Simulation summary

Within DFT-r2SCAN, Hf$_{3}$Rh$_{4}$Zn (space group R-3m) is found to have an energy above the convex hull of 43 meV atom⁻¹, a cohesive energy of the solid of 6.17 eV per atom, a N(E$_{F}$) of 0.79 per eV per atom, an unrenormalized Sommerfeld coefficient γ$_{0}$ of 14.96 mJ/(mol K²), a ρ of 12.89 g/cm³ and a formation enthalpy with spin-orbit coupling of -0.886 eV per atom.
Within DFT-r2SCAN, CoNi$_{3}$ (space group I4/mmm) is found to have an energy above the convex hull of 25 meV atom⁻¹, a cohesive energy of the solid of 4.66 eV per atom, a N(E$_{F}$) of 1.17 per eV per atom, an unrenormalized Sommerfeld coefficient γ$_{0}$ of 11.00 mJ/(mol K²) and a ρ of 9.25 g/cm³.
Within DFT-r2SCAN, Sc$_{2}$Mn$_{2}$Ni$_{15}$ (space group R-3m) is found to have an energy above the convex hull of 63 meV atom⁻¹, a cohesive energy of the solid of 4.63 eV per atom, a N(E$_{F}$) of 0.87 per eV per atom, an unrenormalized Sommerfeld coefficient γ$_{0}$ of 39.1 mJ/(mol K²) and a ρ of 7.80 g/cm³.
Within DFT-r2SCAN, Y$_{3}$MgAg (space group Cmcm) is found to have an energy above the convex hull of 59 meV atom⁻¹, a cohesive energy of the solid of 3.51 eV per atom, a N(E$_{F}$) of 0.90 per eV per atom, an unrenormalized Sommerfeld coefficient γ$_{0}$ of 10.60 mJ/(mol K²) and a ρ of 4.85 g/cm³.
FeGeAsO (space group P4/nmm) was studied in r2SCAN+rVV10, where its energy above the convex hull equals 460 meV atom⁻¹, its cohesive energy of the solid equals 4.06 eV per atom, its N(E$_{F}$) equals 0.25 per eV per atom, its unrenormalized Sommerfeld coefficient γ$_{0}$ equals 2.40 mJ/(mol K²) and its ρ equals 4.84 g/cm³.
Within DFT-r2SCAN, Ti$_{2}$Nb$_{3}$Ru (space group P6$_{3}$/mmc) is found to have an energy above the convex hull of 224 meV atom⁻¹, a cohesive energy of the solid of 5.89 eV per atom, a N(E$_{F}$) of 0.55 per eV per atom, an unrenormalized Sommerfeld coefficient γ$_{0}$ of 7.86 mJ/(mol K²) and a ρ of 7.41 g/cm³.
Within DFT-r2SCAN, CaTa2F11 (space group Ibam) is found to have an energy above the convex hull of 47 meV atom⁻¹, a cohesive energy of the solid of 5.56 eV per atom, a N(E$_{F}$) of 0.06 per eV per atom, an unrenormalized Sommerfeld coefficient γ$_{0}$ of 2.1 mJ/(mol K²), a ρ of 5.11 g/cm³ and a formation enthalpy with spin-orbit coupling of -3.578 eV per atom.
Cs$_{2}$Zn$_{2}$F$_{7}$ (space group Cmmm) was studied in DFT-r2SCAN, where its energy above the convex hull equals 58 meV atom⁻¹, its cohesive energy of the solid equals 3.47 eV per atom, its N(E$_{F}$) equals 0.11 per eV per atom, its unrenormalized Sommerfeld coefficient γ$_{0}$ equals 2.8 mJ/(mol K²) and its ρ equals 4.50 g/cm³.
MgNiAl$_{5}$ (space group P4/mmm) was studied in DFT-r2SCAN, where its energy above the convex hull equals 37 meV atom⁻¹, its cohesive energy of the solid equals 3.68 eV per atom, its N(E$_{F}$) equals 0.31 per eV per atom, its unrenormalized Sommerfeld coefficient γ$_{0}$ equals 5.11 mJ/(mol K²) and its ρ equals 3.21 g/cm³.
Within DFT-r2SCAN, Ag$_{5}$Zn$_{4}$In (space group P4/mmm) is found to have an energy above the convex hull of 31 meV atom⁻¹, a cohesive energy of the solid of 2.29 eV per atom, a N(E$_{F}$) of 0.23 per eV per atom, an unrenormalized Sommerfeld coefficient γ$_{0}$ of 5.4 mJ/(mol K²) and a ρ of 9.26 g/cm³.
Within DFT-r2SCAN, Zr$_{3}$Ru$_{4}$Zn (space group R-3m) is found to have an energy above the convex hull of 2 meV atom⁻¹, a cohesive energy of the solid of 6.04 eV per atom, a N(E$_{F}$) of 0.38 per eV per atom, an unrenormalized Sommerfeld coefficient γ$_{0}$ of 7.12 mJ/(mol K²) and a ρ of 9.48 g/cm³.
Within r2SCAN+rVV10, CsIrCl$_{6}$ (space group R-3m) is found to have an energy above the convex hull of 41 meV atom⁻¹, a cohesive energy of the solid of 3.09 eV per atom, a N(E$_{F}$) of 0.51 per eV per atom, an unrenormalized Sommerfeld coefficient γ$_{0}$ of 9.68 mJ/(mol K²), a ρ of 3.88 g/cm³ and a formation enthalpy with spin-orbit coupling of -1.085 eV per atom.
Within DFT-r2SCAN, CePa$_{2}$Pu$_{3}$N$_{6}$ (space group C2/m) is found to have an energy above the convex hull of 0.0 meV atom⁻¹, a cohesive energy of the solid of 6.32 eV per atom, a N(E$_{F}$) of 0.34 per eV per atom, an unrenormalized Sommerfeld coefficient γ$_{0}$ of 9.7 mJ/(mol K²), a ρ of 12.65 g/cm³ and a formation enthalpy with spin-orbit coupling of -1.730 eV per atom.
Sb16S3 (space group R-3m) was studied in r2SCAN+rVV10, where its energy above the convex hull equals 41 meV atom⁻¹, its cohesive energy of the solid equals 2.88 eV per atom, its N(E$_{F}$) equals 0.11 per eV per atom, its unrenormalized Sommerfeld coefficient γ$_{0}$ equals 4.9 mJ/(mol K²), its ρ equals 6.18 g/cm³ and its formation enthalpy with spin-orbit coupling equals -0.040 eV per atom.
Within DFT-r2SCAN, MgAgAuGa (space group F-43m) is found to have an energy above the convex hull of 65 meV atom⁻¹, a cohesive energy of the solid of 2.98 eV per atom, a N(E$_{F}$) of 0.21 per eV per atom, an unrenormalized Sommerfeld coefficient γ$_{0}$ of 1.96 mJ/(mol K²), a ρ of 9.80 g/cm³ and a formation enthalpy with spin-orbit coupling of -0.278 eV per atom.
V$_{2}$FePtN (space group P4/mmm) was studied in DFT-r2SCAN, where its energy above the convex hull equals 137 meV atom⁻¹, its cohesive energy of the solid equals 5.58 eV per atom, its N(E$_{F}$) equals 0.74 per eV per atom, its unrenormalized Sommerfeld coefficient γ$_{0}$ equals 8.70 mJ/(mol K²), its ρ equals 10.2 g/cm³ and its formation enthalpy with spin-orbit coupling equals -0.683 eV per atom.